Within r2SCAN+U, alluaudite-type Na$_2$Fe$_3$(PO$_4$)$_3$ is found to have a unit cell volume (80 atoms) of 878.4 Å³. Within DFT-PBE, Ca$_5$Pd$_2$N$_6$ [I4/mmm] is found to have a unit cell volume of 401.2 Å³ and a number of formula units Z of 2. Within rev-vdW-DF2, W$_2$Sn$_2$SSe$_7$ [P3m1] is found to have a unit cell volume of 269.8 Å³ and a number of formula units Z of 1. VCo$_2$Ge [Fm$\bar{3}$m] was studied in PET-OMat-S (machine-learned potential), where its unit cell volume equals 192.2 Å³ and its number of formula units Z equals 4. BiSbSe$_2$Te [R3m] was studied in PET-OMat-S+D3(BJ) (machine-learned potential), where its conventional cell volume (hexagonal axes, Z = 3) equals 437.2 Å³. Ca3Cu2Ni(PO4)4 [P21] was studied in r2SCAN+U, where its cell volume V (52 atoms) equals 637.0 Å³. Within DFT-PBE, fluorite CdF$_2$ [Fm$\bar{3}$m] is found to have a unit cell volume of 165.6 Å³ and a number of formula units Z of 4. Zn$_5$CdBe$_2$S$_4$Te$_4$ [Cm] was studied in DFT-r2SCAN, where its volume of the conventional unit cell equals 742.5 Å³, its number of formula units Z equals 2 and its volume per atom equals 23.20 Å³.